Computed values

HSE06 gives Ba1 Cu1 Pb2 [Cmcm, no. 63] a density of states within about 0.2 eV of the Fermi level of 0.373 states/eV per atom.